r2SCAN+U run on V2GaInO6 (space group Pna2_1, #33) finished: cell volume V (40 atoms) = 451.2 Å³
RPBE run on NiO (space group Fm-3m, #225) finished: cell volume V (8 atoms) = 76.24 Å³, volume per atom = 9.530 Å³
vdW-DF-cx run on WSTe (space group R3m, #160) finished: cell volume V (hexagonal axes, 9 atoms) = 191.3 Å³
PET-OMAD-S (machine-learned potential) run on RhTi3 (space group Pm-3n, #223) finished: cell volume V (8 atoms) = 121.7 Å³
PBEsol run on YB (space group P2_1/m, #11) finished: cell volume V = 71.14 Å³, number of atoms in the cell = 4
PBEsol run on AlSc3N (space group Pm-3m, #221) finished: cell volume V = 83.50 Å³, number of formula units Z = 1, volume per atom = 16.70 Å³
r²SCAN run on Sc3Zr2N4 (space group C2/m) finished: cell volume V = 235.1 Å³, number of formula units Z = 2
PBEsol run on Mo3W2Al (space group Pm, #6) finished: cell volume V (Z = 1) = 92.10 Å³
MACE-MPA-0+D3(BJ) (machine-learned potential) run on Tl2Li2SSe3 (space group C2, #5) finished: cell volume V = 409.0 Å³, number of formula units Z = 2
SevenNet-l3i5 (machine-learned potential) run on Sn2Ge3STe4 (space group C2/m, #12) finished: cell volume V = 557.6 Å³, number of formula units Z = 2
r2SCAN+rVV10 run on RhNb2Se6 (space group C2/m, #12) finished: cell volume V (18 atoms) = 393.7 Å³
r2SCAN+rVV10 run on KF (space group Fm-3m) finished: cell volume V = 147.2 Å³, number of formula units Z = 4, volume per atom = 18.40 Å³
r²SCAN run on AuLiS (space group Fddd, #70) finished: cell volume V = 914.4 Å³, number of atoms in the cell = 48, volume per atom = 19.05 Å³
r2SCAN+rVV10 run on La2IrSi3 (space group Fddd) finished: cell volume V = 2075 Å³, number of atoms in the cell = 96
rev-vdW-DF2 run on Pt3Ho (space group Pm-3m, #221) finished: cell volume V = 68.00 Å³, number of formula units Z = 1, volume per atom = 17.00 Å³
HSE06 run on ordered Cs0.5Rb0.5Br2 (space group C2/m, #12) finished: cell volume V (24 atoms) = 1096 Å³
PBE run on PdNi6AgIn4 (space group Pmm2) finished: cell volume V (12 atoms) = 203.8 Å³
PBEsol run on CrWV3 (space group C2/m, #12) finished: cell volume V = 261.9 Å³, number of atoms in the cell = 20, volume per atom = 13.09 Å³
MACE-MPA-0 (machine-learned potential) run on V2Ti2ZrN5 (space group I4/mmm, #139) finished: cell volume V = 198.1 Å³, number of atoms in the cell = 20, volume per atom = 9.903 Å³
r²SCAN run on AlCdCuTe3 (space group I-42d, #122) finished: cell volume V (48 atoms) = 1430 Å³
PET-OMat-S (machine-learned potential) run on AlCr3B4 (space group Pmmm, #47) finished: cell volume V = 69.77 Å³, number of atoms in the cell = 8